Simulation summary

At the DFT (r2SCAN) level, CuHf6O13 in P-1 shows a maximum on-site magnetic moment of 0.64 μ_B, a saturation magnetisation μ_0M_s of 0.00 T and a lowest energy among non-FM spin configurations, referenced to FM of -52.5 meV per magnetic atom.